Calculated properties

r2SCAN gives FeRhAl2 (space group Pmmn, no. 59) (remark: the magnetic order is undecided) a total spin moment of 2.4 μB per formula unit.

HSEsol gives Ba12Zn11Zr2SnS28 (space group Fmm2) a total spin moment of 0.00 μB per formula unit.

LDA+U predicts that GdSc2ZnN (space group P4/mmm, no. 123) (remark: another spin order may be lower) has a total spin moment of 7.45 μB per formula unit.

r2SCAN predicts that Cu8GeTeS5 (space group Pmn2_1, no. 31) has a total spin moment of 0.00 μB per formula unit.

HISS gives TaOsFeZn (space group Imm2, no. 44) (remark: another spin order may be lower) a total spin moment of 3.00 μB per formula unit.

r2SCAN predicts that LiFe5O8 (space group F-43m, no. 216) has a total spin moment of 15.00 μB per formula unit.

WC gives WRe3Se2Te6 (space group P3m1) (remark: another spin order may be lower) a total spin moment of 0.70 μB per formula unit.

r2SCAN+rVV10 gives InTaS2 (space group P-6m2, no. 187) a total spin moment of 0.00 μB per formula unit.